At the DFT-r2SCAN level, WMo5 in Cmmm shows an unscreened free-carrier plasma energy ħω_p of 8.00 eV, a minimum unscreened ħω_p over polarizations of 7.93 eV, a lowest bulk plasmon energy of 11.12 eV, a solar-weighted absorptance of an optically thick sample of 34 %, a visible transmittance T_vis at a film thickness of 10 nm of 14 % and a spectral width of the hyperbolic regime of 0.00 eV.

According to DFT-r2SCAN, Fe5Al4 in I4/mmm has an unscreened free-carrier plasma energy ħω_p of 5.02 eV, a minimum unscreened ħω_p over polarizations of 4.76 eV, a lowest bulk plasmon energy of 18.78 eV, a negative of the ratio of the real to the imaginary part of the permittivity at 633 nm of 0.13, a solar-weighted absorptance of an optically thick sample of 39 % and a visible transmittance T_vis at a film thickness of 10 nm of 26 %.

According to DFT-r2SCAN, Y3Pd5Cu2 in P4/mbm has an unscreened free-carrier plasma energy ħω_p of 3.48 eV, a minimum unscreened ħω_p over polarizations of 2.78 eV, a lowest bulk plasmon energy of 9.68 eV, a negative of the ratio of the real to the imaginary part of the permittivity at 633 nm of 0.37, a solar-weighted absorptance of an optically thick sample of 39 % and a visible transmittance T_vis at a film thickness of 10 nm of 31 %.

At the DFT-r2SCAN level, Pd4Pt3Cu2 in C2/m shows an unscreened free-carrier plasma energy ħω_p of 4.78 eV, a minimum unscreened ħω_p over polarizations of 3.55 eV, a lowest bulk plasmon energy of 23.54 eV, a negative of the ratio of the real to the imaginary part of the permittivity at 633 nm of 0.71, a solar-weighted absorptance of an optically thick sample of 27 % and a visible transmittance T_vis at a film thickness of 10 nm of 21 %.

According to DFT-r2SCAN, Ca2Zn4GaAl3 in P-4m2 has an unscreened free-carrier plasma energy ħω_p of 6.21 eV, a minimum unscreened ħω_p over polarizations of 5.92 eV, a lowest bulk plasmon energy of 13.03 eV, a solar-weighted absorptance of an optically thick sample of 37 %, a visible transmittance T_vis at a film thickness of 10 nm of 21 % and a spectral width of the hyperbolic regime of 0.00 eV.

According to DFT-r2SCAN, Sc3Pd12Al in P4/mmm has an unscreened free-carrier plasma energy ħω_p of 3.98 eV, a minimum unscreened ħω_p over polarizations of 3.41 eV, a lowest bulk plasmon energy of 9.08 eV, a solar-weighted absorptance of an optically thick sample of 44 %, a visible transmittance T_vis at a film thickness of 10 nm of 12 % and a spectral width of the hyperbolic regime of 0.00 eV.

According to DFT-r2SCAN, Ta5Mn in C2/m has an unscreened free-carrier plasma energy ħω_p of 5.87 eV, a minimum unscreened ħω_p over polarizations of 4.54 eV, a lowest bulk plasmon energy of 22.19 eV, a solar-weighted absorptance of an optically thick sample of 37 %, a visible transmittance T_vis at a film thickness of 10 nm of 18 % and a spectral width of the hyperbolic regime of 0.00 eV.

At the DFT-r2SCAN level, Ba3AgAu3 in Imm2 shows an unscreened free-carrier plasma energy ħω_p of 3.27 eV, a minimum unscreened ħω_p over polarizations of 3.03 eV, a lowest bulk plasmon energy of 7.24 eV, a negative of the ratio of the real to the imaginary part of the permittivity at 633 nm of 0.33, a solar-weighted absorptance of an optically thick sample of 48 % and a visible transmittance T_vis at a film thickness of 10 nm of 43 %.

At the DFT-r2SCAN level, La2PdZn in P21/m shows an unscreened free-carrier plasma energy ħω_p of 2.90 eV, a minimum unscreened ħω_p over polarizations of 2.61 eV, a lowest bulk plasmon energy of 11.60 eV, a negative of the ratio of the real to the imaginary part of the permittivity at 633 nm of 0.57, a solar-weighted absorptance of an optically thick sample of 39 % and a visible transmittance T_vis at a film thickness of 10 nm of 39 %.

According to DFT-r2SCAN, Y2MoC2 in P4_2/mnm has an unscreened free-carrier plasma energy ħω_p of 2.11 eV, a minimum unscreened ħω_p over polarizations of 1.90 eV, a lowest bulk plasmon energy of 16.48 eV, a solar-weighted absorptance of an optically thick sample of 53 %, a visible transmittance T_vis at a film thickness of 10 nm of 36 % and a spectral width of the hyperbolic regime of 0.00 eV.

According to DFT-r2SCAN, ZrTiNi2 in P2_1/m has an unscreened free-carrier plasma energy ħω_p of 3.07 eV, a minimum unscreened ħω_p over polarizations of 2.85 eV, a lowest bulk plasmon energy of 15.40 eV, a solar-weighted absorptance of an optically thick sample of 41 %, a visible transmittance T_vis at a film thickness of 10 nm of 20 % and a spectral width of the hyperbolic regime of 0.00 eV.

According to DFT-r2SCAN, ScHf3N2 in P-3m1 has an unscreened free-carrier plasma energy ħω_p of 3.41 eV, a minimum unscreened ħω_p over polarizations of 3.19 eV, a lowest bulk plasmon energy of 16.26 eV, a solar-weighted absorptance of an optically thick sample of 53 %, a visible transmittance T_vis at a film thickness of 10 nm of 35 % and a spectral width of the hyperbolic regime of 0.00 eV.